crystal, space group, functional, result
ordered PbZr0.25Ti0.75O3, "I4mm, no. 107", r²SCAN, Bader partial charge averaged over Pb sites 1.42 e; Bader partial charge averaged over Zr sites 2.63 e; Bader partial charge averaged over Ti sites 2.30 e; Bader partial charge averaged over O sites -1.27 e
AuHf2Ir, "P4/mmm, no. 123", r²SCAN, Bader partial charge averaged over Hf sites 1.69 e; Bader partial charge averaged over Ir sites -1.90 e; Bader partial charge averaged over Au sites -1.48 e
Zn8Ga, I4/mmm, r²SCAN, Bader partial charge averaged over Zn sites 0.02 e; Bader partial charge averaged over Ga sites -0.13 e
CrInNi6, "P4/mmm, no. 123", r²SCAN, Bader partial charge averaged over Cr sites 0.86 e; Bader partial charge averaged over Ni sites -0.23 e; Bader partial charge averaged over In sites 0.52 e
CaGa2Cl8, C2/c, r2SCAN+rVV10, Bader partial charge averaged over Ca sites 1.64 e; Bader partial charge averaged over Ga sites 1.66 e; Bader partial charge averaged over Cl sites -0.62 e
Ag2Al3Ba2, "C2/m, no. 12", r²SCAN, Bader partial charge averaged over Ba sites 1.21 e; Bader partial charge averaged over Ag sites -1.29 e; Bader partial charge averaged over Al sites 0.05 e
YCdIO6, P-31c, r²SCAN, Bader partial charge averaged over Y sites 2.29 e; Bader partial charge averaged over Cd sites 1.44 e; Bader partial charge averaged over I sites 3.64 e; Bader partial charge averaged over O sites -1.23 e
Fr2Hg3Po2, C2/m, r2SCAN+rVV10, Bader partial charge averaged over Fr sites 0.75 e; Bader partial charge averaged over Hg sites -0.09 e; Bader partial charge averaged over Po sites -0.61 e
Ag2Cr2S6Si, "C2/m, no. 12", r²SCAN, Bader partial charge averaged over Ag sites 0.42 e; Bader partial charge averaged over Cr sites 1.41 e; Bader partial charge averaged over Si sites 2.52 e; Bader partial charge averaged over S sites -1.03 e
AlAuLa4, "P2_1/m, no. 11", r²SCAN, Bader partial charge averaged over La sites 0.88 e; Bader partial charge averaged over Au sites -1.91 e; Bader partial charge averaged over Al sites -1.62 e
AgCu4Hf, "F-43m, no. 216", r²SCAN, Bader partial charge averaged over Hf sites 1.71 e; Bader partial charge averaged over Cu sites -0.32 e; Bader partial charge averaged over Ag sites -0.42 e
C10H6OS2, "P2_12_12_1, no. 19", r2SCAN+rVV10, Bader partial charge averaged over C sites 0.00 e; Bader partial charge averaged over H sites 0.10 e; Bader partial charge averaged over O sites -1.16 e; Bader partial charge averaged over S sites 0.29 e
IrRu2W, "Amm2, no. 38", r²SCAN, Bader partial charge averaged over W sites 1.07 e; Bader partial charge averaged over Ru sites -0.19 e; Bader partial charge averaged over Ir sites -0.69 e
GeMn, "P6_3/mmc, no. 194", r²SCAN, Bader partial charge averaged over Mn sites 0.60 e; Bader partial charge averaged over Ge sites -0.60 e
AsCd2Cl2, "P2_1/c, no. 14", r2SCAN+rVV10, Bader partial charge averaged over Cd sites 0.87 e; Bader partial charge averaged over As sites -0.41 e; Bader partial charge averaged over Cl sites -0.66 e
Ba3InZn2, "P4/mmm, no. 123", r²SCAN, Bader partial charge averaged over Ba sites 1.06 e; Bader partial charge averaged over Zn sites -1.03 e; Bader partial charge averaged over In sites -1.14 e
LaTiRh2Al, I-4m2, r²SCAN, Bader partial charge averaged over La sites 1.47 e; Bader partial charge averaged over Ti sites 1.31 e; Bader partial charge averaged over Rh sites -2.18 e; Bader partial charge averaged over Al sites 1.58 e
Ba2SiP2, P21/c, r2SCAN+rVV10, Bader partial charge averaged over Ba sites 1.33 e; Bader partial charge averaged over Si sites 0.84 e; Bader partial charge averaged over P sites -1.74 e
Se2Zr, "P2_1/m, no. 11", r²SCAN, Bader partial charge averaged over Zr sites 2.01 e; Bader partial charge averaged over Se sites -1.01 e
Al5FeNi4, "P4/mmm, no. 123", r²SCAN, Bader partial charge averaged over Fe sites -1.36 e; Bader partial charge averaged over Ni sites -1.90 e; Bader partial charge averaged over Al sites 1.79 e
O6RhY3, "R-3, no. 148", r²SCAN, Bader partial charge averaged over Y sites 2.22 e; Bader partial charge averaged over Rh sites 1.32 e; Bader partial charge averaged over O sites -1.33 e
Ba4F24HP3, "P-1, no. 2", r²SCAN, Bader partial charge averaged over Ba sites 1.76 e; Bader partial charge averaged over P sites 4.00 e; Bader partial charge averaged over H sites 0.74 e; Bader partial charge averaged over F sites -0.82 e
AcF7Ge, "P2_1/m, no. 11", r²SCAN, Bader partial charge averaged over Ac sites 2.56 e; Bader partial charge averaged over Ge sites 2.84 e; Bader partial charge averaged over F sites -0.77 e
Ti2AsN, R3m, r²SCAN, Bader partial charge averaged over Ti sites 1.54 e; Bader partial charge averaged over As sites -1.19 e; Bader partial charge averaged over N sites -1.89 e
As4PSe3Y8, "R-3m, no. 166", r²SCAN, Bader partial charge averaged over Y sites 1.79 e; Bader partial charge averaged over As sites -1.94 e; Bader partial charge averaged over P sites -2.00 e; Bader partial charge averaged over Se sites -1.53 e
PoPt2Se3, "C2/m, no. 12", r2SCAN+rVV10, Bader partial charge averaged over Pt sites -0.01 e; Bader partial charge averaged over Po sites 0.48 e; Bader partial charge averaged over Se sites -0.15 e
PdTiZn, "I4mm, no. 107", r²SCAN, Bader partial charge averaged over Ti sites 1.36 e; Bader partial charge averaged over Pd sites -1.06 e; Bader partial charge averaged over Zn sites -0.29 e
ordered Cs0.5Li0.5YTe2, "Cmcm, no. 63", r2SCAN+rVV10, Bader partial charge averaged over Cs sites 0.75 e; Bader partial charge averaged over Li sites 0.86 e; Bader partial charge averaged over Y sites 1.88 e; Bader partial charge averaged over Te sites -1.35 e
C20H20I2N8, P-1, r2SCAN+rVV10, Bader partial charge averaged over C sites 0.34 e; Bader partial charge averaged over N sites -1.31 e; Bader partial charge averaged over I sites 0.41 e
MgZnS2, P-4m2, r²SCAN, Bader partial charge averaged over Mg sites 1.67 e; Bader partial charge averaged over Zn sites 0.97 e; Bader partial charge averaged over S sites -1.32 e
Ni3O6Pa, "R3, no. 146", r2SCAN+U, Bader partial charge averaged over Ni sites 1.37 e; Bader partial charge averaged over Pa sites 2.94 e; Bader partial charge averaged over O sites -1.18 e
Bi4Cu3Sc3, "I-43d, no. 220", r²SCAN, Bader partial charge averaged over Sc sites 1.55 e; Bader partial charge averaged over Cu sites -0.59 e; Bader partial charge averaged over Bi sites -0.72 e